Simulation summary

SevenNet-l3i5 (machine-learned potential) predicts that Ir7Co in Fm-3m has a volume of the unit cell of 453.2 Å³ and a number of formula units Z of 4. r²SCAN gives Na4HoNp3N8 in C2/m a unit-cell volume (Z = 2) of 463.7 Å³. GGA-PBEsol gives CdZn4S2Se3 in I-4m2 a unit cell volume of 442.5 Å³ and a number of formula units Z of 2. r²SCAN predicts that YGe in Pnma has a cell volume V of 181.6 Å³ and a number of atoms in the cell of 8. r²SCAN predicts that Cu3AsSe2S2 in Cmm2 has a cell volume of 314.9 Å³, a number of formula units Z of 2 and a volume per atom of 19.68 Å³. r²SCAN gives Cr3Sn2Se6 in C2/m a volume of the conventional unit cell (22 atoms) of 511.3 Å³. GGA-PBEsol predicts that AlB2-type BaGa2 in P6/mmm has a unit cell volume (Z = 1) of 83.79 Å³. GGA-PBEsol predicts that Al6N5As in P31m has a volume of the conventional unit cell of 143.3 Å³, a number of atoms in the cell of 12 and a volume per atom of 11.94 Å³. revPBE predicts that YSc2N3 in P-3m1 has a conventional cell volume of 76.71 Å³ and a number of atoms in the cell of 6. GGA-PBEsol predicts that seifertite (SiO2) in Pbcn has a unit-cell volume (12 atoms) of 92.50 Å³ and a volume per atom of 7.708 Å³. r²SCAN predicts that CsAsS2 in C2/c has a cell volume of 563.4 Å³ and a number of formula units Z of 4. r2SCAN+rVV10 predicts that Bi2TeSe6 in C2 has a cell volume V of 4081 Å³ and a number of atoms in the cell of 144. r²SCAN predicts that Zr2TiPt9 in P-3m1 has a cell volume V of 191.0 Å³, a number of atoms in the cell of 12 and a volume per atom of 15.91 Å³. r2SCAN+rVV10 gives C15H15NO4 in P-1 a cell volume V (70 atoms) of 631.4 Å³. r2SCAN+rVV10 predicts that Cs3Tb2Br9 in R-3c has a unit cell volume (hexagonal axes, 84 atoms) of 3037 Å³ and a volume per atom of 36.16 Å³. r2SCAN+rVV10 gives Sb6Te2Se in R-3m a volume of the unit cell (hexagonal axes, Z = 3) of 870.2 Å³ and a volume per atom of 32.23 Å³. HSE06+D3 gives Cd2OF2 in P-3m1 a unit cell volume of 64.95 Å³ and a number of atoms in the cell of 5. r2SCAN+rVV10 predicts that Bi2Cu2Se5 in P-3m1 has a volume of the unit cell of 1561 Å³ and a number of formula units Z of 7. r²SCAN gives Ta3Fe in P21/m a cell volume (8 atoms) of 131.3 Å³. r2SCAN+rVV10 predicts that Ge(SH)2S in Imm2 has a cell volume of 219.5 Å³ and a number of formula units Z of 2. HSE predicts that La2ZnPdO6 in P21/c has a volume of the conventional unit cell (Z = 2) of 248.4 Å³. GGA-PBEsol predicts that Cu12Al3Ge in Im-3m has a unit cell volume of 385.4 Å³ and a number of atoms in the cell of 32. SevenNet-l3i5 (machine-learned potential) predicts that Mg3WAu12 in P4/mmm has a unit cell volume (16 atoms) of 287.0 Å³. r²SCAN predicts that Ca2LaAlO in P4/mmm has a unit cell volume of 118.0 Å³, a number of atoms in the cell of 5 and a volume per atom of 23.60 Å³. r²SCAN gives TiN2 in I4/mmm a cell volume V (12 atoms) of 130.4 Å³. r²SCAN predicts that ZrPtPdZn in Imm2 has a conventional cell volume (Z = 2) of 131.2 Å³. PET-OMat-S (machine-learned potential) gives Nb2MoAl12 in Cm a volume of the conventional unit cell (30 atoms) of 502.8 Å³. r²SCAN predicts that LaY3Co in C2/m has a volume of the conventional unit cell of 593.6 Å³ and a number of atoms in the cell of 20. GGA-PBEsol predicts that SrCa2Zn2Si2 in R-3m has a cell volume V (hexagonal axes) of 536.0 Å³, a number of atoms in the cell of 21 and a volume per atom of 25.53 Å³. MACE-MPA-0 (machine-learned potential) gives In2Ga3As5 in C2 a unit-cell volume of 521.6 Å³ and a number of formula units Z of 2. optB88-vdW gives V2Ru in P-3m1 a volume of the unit cell (6 atoms) of 80.79 Å³. PET-OMAD-S (machine-learned potential) gives Ga2AlAs2Sb in I-4m2 a unit-cell volume of 295.6 Å³ and a number of formula units Z of 2.